Calculated properties

## copper germanium sulfide in Cm, Imm2 order
DFT (PBEsol) results
total energy with respect to the Cc-ordered phase: 0.798 meV atom⁻¹